Computed values

[r²SCAN+U] rhombohedral Cs4MnF6 (space group R-3c): energy above hull = 18 meV/atom, density = 4.63 g/cm³
[PBEsol] rhombohedral ordered Rb0.8Cs0.2H (space group R-3m): volume = 26.9 Å³/atom
[r2SCAN] tetragonal La2Ni5C3 (space group P4/mbm): elastic constant (C11) = 283 GPa, elastic constant (C12) = 142 GPa, elastic constant (C13) = 83.0 GPa, elastic constant (C33) = 208 GPa, elastic constant (C44) = 32.7 GPa, elastic constant (C66) = 67.9 GPa
[r²SCAN + spin-orbit coupling] Co4Ni4Rh (space group I4/mmm): spin magnetisation = 1.30 T
[B3PW91] triclinic Sb4SeO7 (space group P-1): calculated band gap = 1.12 eV
[r2SCAN] CeIr3Si2 (space group P6/mmm): states at Fermi level with spin-orbit coupling = 0.65 per eV per atom
[r2SCAN] Zr4Ni3Al16 (space group P4/mmm): field gradient Vzz (Zr) = 3.07 ×10²¹ V/m², field gradient's asymmetry (Zr) = 0.27, quadrupole coupling size (Zr) = 13.0 MHz, highest NQR line (Zr) = 3.86 MHz
[r²SCAN+rVV10] Sr8Sb5S (space group I-4): mean Bader charge (Sr) = 1.39 e, mean Bader charge (Sb) = -1.90 e, mean Bader charge (S) = -1.58 e